Simulation summary

We ran PBE+U on Na4Li3Mn5O12 (space group C2/m, No. 12) and found that its conventional cell volume (Z = 2) is 492.0 Å³ and its volume per atom is 10.25 Å³. We ran DFT (PBEsol) on Ac2InGe2 (space group P4/mbm) and found that its volume of the conventional unit cell (10 atoms) is 281.2 Å³. We ran DFT-LDA on MgSn2GeO4 (space group Pm) and found that its unit cell volume is 125.7 Å³, its number of formula units Z is 1 and its volume per atom is 15.71 Å³. When TiAlPt10P2 (space group I4/mmm, No. 139) is calculated with DFT (PBEsol), the volume of the conventional unit cell is 416.2 Å³ and the number of formula units Z is 2. When Cd2Pt6Si (space group C2/m) is calculated with r2SCAN meta-GGA, the volume of the conventional unit cell (Z = 2) is 303.8 Å³. When TiSi (space group Cmmm) is calculated with DFT (PBEsol), the conventional cell volume (Z = 2) is 56.38 Å³. We ran SevenNet-l3i5 (machine-learned potential) on beta-tridymite SiO2 and found that its unit cell volume is 207.5 Å³ and its number of atoms in the cell is 12. We ran MACE-MPA-0 (machine-learned potential) on LiTiIrSi (space group F-43m, No. 216) and found that its unit cell volume is 217.0 Å³ and its number of formula units Z is 4.